Calculated properties

HSE06 + spin-orbit coupling predicts that valence-band holes in Sr4SbAsO in I4mm, tetragonal has a peak τ-scaled power factor σS²/τ at room temperature of 5.6 ×10¹⁰ W/(m K² s), a peak τ-scaled power factor σS²/τ at 600 K of 14 ×10¹⁰ W/(m K² s) and a peak τ-scaled power factor σS²/τ at 900 K of 22 ×10¹⁰ W/(m K² s).
DFT-PBEsol gives beryllium-site silver in B3 BeSe (1 in every 27 substituted) (remark: doubtful) a net spin magnetisation per cell of 0.240 μ_B and a largest single-site spin moment (m_max) of 0.035 μ_B.
DFT (r2SCAN) gives ordered Zr0.8Ti0.2Rh in P4/mmm, tetragonal a maximum ρλ over the transport axes of 10.5 ×10⁻¹⁶ Ω m².
DFT-PBEsol predicts that ordered GaAlSb1.5P3.5 in Imm2, orthorhombic (remark: without LO-TO splitting) has a top zone-centre optical mode of 414 cm^-1.
r2SCAN+rVV10 with HSE06 band edges gives SnS on PtSe2 (remark: this method failed a lab check: barrier for holes) a ΔEv (PtSe2 relative to SnS) of -0.513 eV.
rev-vdW-DF2 gives Ti2In in Cmcm, orthorhombic (remark: doubtful: it includes the strain energy of another functional's geometry) a formation enthalpy of -0.15 eV atom⁻¹.
DFT (r2SCAN) predicts that ZrZnIn2 in P4/mmm, tetragonal has an electron occupation of the 4d subshell per zirconium atom of 3.5, a barycentre of the filled part of the Zr 4d band referenced to the Fermi energy of -2.17 eV, an electron occupation of the 3d subshell per zinc atom of 10, a barycentre of the filled part of the Zn 3d band referenced to the Fermi energy of -7.73 eV, an electron occupation of the 5s subshell per indium atom of 1.1 and a barycentre of the filled part of the In 5s band referenced to the Fermi energy of -6.42 eV.
DFT (r2SCAN) gives C14 VBe2 in P63/mmc, hexagonal an electron occupation of the 3d subshell per vanadium atom of 3.8 and a barycentre of the filled part of the V 3d band referenced to the Fermi energy of -1.39 eV.
DFT (r2SCAN) gives orthorhombic-I ZrO2 an E_hull of 9 meV per atom, an atomization energy per atom of 7.52 eV atom⁻¹ and a crystallographic density Dx of 5.77 g/cc. In the lab, ZrO2 (phase not stated) shows a cohesive energy of 7.6 eV per atom and a density of 5.73 g/cm³ (given as specific gravity).
rev-vdW-DF2 predicts that ordered TiSe0.75Te1.25 in Cm, monoclinic (in the Mo4Se3Te5 lattice) has a mean density of states in a window of roughly ±0.4 eV centred on EF of 0.778 states/eV per atom.
r2SCAN with HSE06 band edges gives V on Lu's site in zircon-type LuVO4 in I41/amd (in the growth that favours it most) a formation energy E_f of the defect with charge +2 for a Fermi level at the top of the valence band of -2.44 eV, a formation energy E_f of the defect with charge +1 for a Fermi level at the top of the valence band of -0.99 eV, a formation energy E_f of the defect with charge 0 for a Fermi level at the top of the valence band of 1.21 eV and a formation energy E_f of the defect with charge -1 for a Fermi level at the top of the valence band of 5.06 eV.
DFT (r2SCAN) predicts that CsScCdF6 in P312, trigonal has a softest optical mode frequency at q = 0 (negative if unstable) of 58.85 cm^-1.
r2SCAN+D4 predicts that LaIn3 in Pm-3m has a volume per atom of 26.8 Å³ per atom.
DFT (LDA) predicts that Co2RhNiAgAl5 in Amm2 (remark: doubtful: it includes the strain energy of another functional's geometry) has an alloy formation enthalpy from the Amm2 parent compounds Co2RhNi2Al5 and Co2RhAg2Al5 of 4.855 meV per atom.
r2SCAN+U and HSE06 gives cubic Cr3B7O13Cl a static dielectric constant of 14.1.
vdW-DF3-opt1 gives the point defect Sn_Ca (q = 0) in CaLaInSn in F-43m, cubic (32-atom supercell, referenced to the pure elements) (remark: doubtful: it includes the strain energy of another functional's geometry) a defect formation energy of 0.84 eV.
DFT (r2SCAN) predicts that Na2Cr2O7 in P-1, triclinic has a Na-projected mean phonon frequency of 156 cm^-1, a Cr-projected mean phonon frequency of 433 cm^-1 and an O-projected mean phonon frequency of 433 cm^-1.
hybrid DFT (HSE06) gives CsLaTe2 in R-3m, rhombohedral a calculated band-gap energy of 2.21 eV.
DFT (r2SCAN) predicts that La3Al2Si4 in C2/m, monoclinic has an electron occupation of the 3p subshell per silicon atom of 2.8 and a barycentre of the filled part of the Si 3p band referenced to the Fermi energy of -3.57 eV.
r2SCAN with HSE06 band edges predicts that C on N's site in Ca4PdN2 in Cmcm has a trap level Et − Ev (+1/−1) of 0.73 eV and a trap depth Ec − Et (+1/−1) of 0.03 eV.
DFT (r2SCAN) predicts that Er2WO6 in P2/c, monoclinic (remark: 4f levels left out) has an E_hull of 0.0 meV per atom, a crystallographic density Dx of 9.38 g/cc and a formation energy with SOC of -3.350 eV atom⁻¹.
HSE12s+SOC predicts that Mo2Ag2Cu in I4mm has a volume per atom of 15.3 Å³ per atom.
r2SCAN+rVV10 gives TlBr2Cl in Pnna an electric field gradient Vzz at Tl of -14.7 ×10²¹ V/m², an EFG asymmetry parameter η at the Tl site of 0.07, an electric field gradient Vzz at Br of -34.6 ×10²¹ V/m², an EFG asymmetry parameter η at the Br site of 0.77, a Br NQCC (absolute value) of 258 MHz and a highest NQR transition frequency for Br of 141 MHz.
r2SCAN+U and HSE06 predicts that Ba2CoSbO6 in I4/mmm, tetragonal has a frequency of the most intense IR-active phonon of 241 cm^-1, an integrated IR intensity (strongest peak) of 3136 km/mol, a total infrared intensity of 10740 km/mol and a highest LO frequency of the IR-active modes of 723 cm^-1.
DFT (r2SCAN) predicts that Sr4InSi in C2/c, monoclinic has an average net Bader charge per Sr atom of 1.21 e, an average net Bader charge per In atom of -2.74 e and an average net Bader charge per Si atom of -2.08 e.
DFT (r2SCAN) predicts that Hf2CoIr in P4/mmm, tetragonal has an on-site magnetic moment m_Hf of -0.03 μ_B, an on-site magnetic moment m_Co of 1.67 μ_B and an on-site magnetic moment m_Ir of 0.17 μ_B.
DFT-PBEsol gives Ta2WMo6 in C2/m, monoclinic a mean density of states in a window of roughly ±0.2 eV centred on EF of 0.502 states/eV per atom.
DFT (r2SCAN) gives MgZnZrO4 in Imma a NN Zn–O separation of 2.00 Å, a NN Zr–O separation of 2.07 Å and a NN Mg–O separation of 2.10 Å.
HSE06+D3(BJ) gives wurtzite CdSe in P63mc, hexagonal a formation enthalpy of -0.69 eV atom⁻¹. Experiment gives CdSe (P63mc) a formation enthalpy of -136.4 kJ/mol.
r2SCAN+rVV10 predicts that the (010) surface of SnGeTe2 in Pm (ending in half a plane of GeTe over SnTe) has a specific surface energy of 0.40 J/m2.
PBEsol+DMFT predicts that Pd3Te2 in Cmcm, orthorhombic has a largest persistent d-electron local moment in the paramagnet of 0.036 μ_B, a largest instantaneous d-shell magnetic moment of 0.734 μ_B and a quasiparticle mass enhancement of 1.040.
HSE06 + spin-orbit coupling gives valence-band holes in Ag3P11 in Cm, monoclinic a 600 K Seebeck coefficient when doped to 1e+18 carriers per cubic centimeter of 474 μV K⁻¹, a 600 K Seebeck coefficient when doped to 1e+19 carriers per cubic centimeter of 280 μV K⁻¹, a 600 K Seebeck coefficient when doped to 1e+20 carriers per cubic centimeter of 116 μV K⁻¹ and a 600 K Seebeck coefficient when doped to 1e+21 carriers per cubic centimeter of 50 μV K⁻¹.